With r2SCAN, we obtain for Ti4Pd5Al in Pmmm, No. 47 a convex hull distance ΔE_hull of 43 meV per atom, a crystal binding energy relative to isolated atoms of 4.88 eV/atom, a total density of states (TDOS) at EF of 0.67 per eV per atom, a bare Sommerfeld coefficient of 15.8 mJ/(mol K²) and a volumetric mass density of 8.17 g/cc.

Calculations on La4Pd3O8 in I4/mmm, No. 139 (+1.6% biaxial strain in the (001) plane, other dimensions held) with PBEsol+DMFT yield an electronic specific heat coefficient of 12.54 mJ/(mol K²).

Calculations on Ba2Au6ZnGa in R-3m, No. 166 with r2SCAN yield a convex hull distance ΔE_hull of 51 meV per atom, a crystal binding energy relative to isolated atoms of 3.47 eV/atom, a total density of states (TDOS) at EF of 0.38 per eV per atom, a bare Sommerfeld coefficient of 8.9 mJ/(mol K²), a volumetric mass density of 10.85 g/cc and a formation energy with SOC of -0.567 eV/atom.

With PBEsol+DMFT, we obtain for Ti4CuAlN2 in P-6m2, No. 187 an electronic specific heat coefficient of 13.496 mJ/(mol K²).

Calculations on CsCl-type ruthenium monosilicide (RuSi) with r2SCAN yield a coefficient of linear expansion at 300 K averaged over the three principal axes of 7.790 ppm/°C, an average Grüneisen parameter at 300 K of 2.246, a constant-pressure heat capacity (Cp) at 300 K of 44.74 J/(mol K) and an entropy at 298.15 K of 46.50 J/(mol K).

Calculations on ordered NbSSe0.5Te0.5 in Pm, No. 6 (on the lattice of Ti2S2SeTe) with PBEsol+DMFT yield an electronic specific heat coefficient of 6.990 mJ/(mol K²).

With r2SCAN, we obtain for Ag5AuGa2 in Immm a convex hull distance ΔE_hull of 79 meV per atom, a crystal binding energy relative to isolated atoms of 2.94 eV/atom, a total density of states (TDOS) at EF of 0.29 per eV per atom, a bare Sommerfeld coefficient of 5.44 mJ/(mol K²), a volumetric mass density of 10.68 g/cc and a formation energy with SOC of -0.005 eV/atom.

With r2SCAN, we obtain for Sc6Sb2P in P-62m, No. 189 a convex hull distance ΔE_hull of 27 meV per atom, a crystal binding energy relative to isolated atoms of 4.60 eV/atom, a total density of states (TDOS) at EF of 0.71 per eV per atom, a bare Sommerfeld coefficient of 15.03 mJ/(mol K²), a volumetric mass density of 4.66 g/cc and a formation energy with SOC of -0.976 eV/atom.

With PBEsol, we obtain for tetragonal silver gallium sulfide (AgGaS2) a coefficient of linear expansion at 300 K averaged over the three principal axes of 5.479 ppm/°C, an average Grüneisen parameter at 300 K of 0.660, a constant-pressure heat capacity (Cp) at 300 K of 91.20 J/(mol K) and an entropy at 298.15 K of 136.12 J/(mol K). In experiments on AgGaS2 (I-42d), the linear thermal expansion coefficient is 3.33 10⁻⁶/K (chalcopyrite, 301 K, average over axes, X-ray powder diffraction), the heat capacity is 97.6 J/(mol K) (292 K) and the standard entropy is 145.1 J/(mol K) (298 K, EMF).

With r2SCAN, we obtain for Mg5Cu in C2/m, No. 12 a convex hull distance ΔE_hull of 52 meV per atom, a crystal binding energy relative to isolated atoms of 2.07 eV/atom, a total density of states (TDOS) at EF of 0.34 per eV per atom, a bare Sommerfeld coefficient of 4.74 mJ/(mol K²) and a volumetric mass density of 2.56 g/cc.

Calculations on beta-gallium selenide (GaSe) with r²SCAN+rVV10 yield an entropy of lattice vibrations at 50 K of 8.8 J/(mol K), an entropy of lattice vibrations at 100 K of 25.2 J/(mol K), an entropy of lattice vibrations at 200 K of 52.0 J/(mol K), an entropy of lattice vibrations at 298 K of 70.0 J/(mol K), an entropy of lattice vibrations at 600 K of 103.8 J/(mol K) and an entropy of lattice vibrations at 1000 K of 129.0 J/(mol K). In experiments on it, the standard entropy is 70.3 J/(mol K) (298 K).

Calculations on NiPtCrO6 in P-31c with r²SCAN+U yield a convex hull distance ΔE_hull of 173 meV per atom, a total density of states (TDOS) at EF of 0.33 per eV per atom, a bare Sommerfeld coefficient of 7.11 mJ/(mol K²), a volumetric mass density of 7.34 g/cc and a formation energy with SOC of -1.123 eV/atom.

With r2SCAN, we obtain for BaCu2As2 in I4/mmm an entropy of lattice vibrations at 50 K of 33.5 J/(mol K), an entropy of lattice vibrations at 100 K of 86.5 J/(mol K), an entropy of lattice vibrations at 200 K of 161.0 J/(mol K), an entropy of lattice vibrations at 298 K of 208.0 J/(mol K), an entropy of lattice vibrations at 600 K of 294.0 J/(mol K) and an entropy of lattice vibrations at 1000 K of 357.0 J/(mol K).

With PBEsol+DMFT, we obtain for Ti2PtAl3 in P63/mmc an electronic specific heat coefficient of 22.368 mJ/(mol K²).

With r2SCAN, we obtain for Ni4InSn6 in I-42m a convex hull distance ΔE_hull of 135 meV per atom, a crystal binding energy relative to isolated atoms of 3.72 eV/atom, a total density of states (TDOS) at EF of 0.53 per eV per atom, a bare Sommerfeld coefficient of 13.8 mJ/(mol K²), a volumetric mass density of 8.22 g/cc and a formation energy with SOC of -0.030 eV/atom.

Calculations on C3H10Mn2N2Se2 in Cmc2_1, No. 36 with r²SCAN+rVV10 yield an entropy of lattice vibrations at 50 K of 38 J/(mol K), an entropy of lattice vibrations at 100 K of 101 J/(mol K), an entropy of lattice vibrations at 200 K of 200 J/(mol K), an entropy of lattice vibrations at 298 K of 274 J/(mol K), an entropy of lattice vibrations at 600 K of 448 J/(mol K) and an entropy of lattice vibrations at 1000 K of 618 J/(mol K).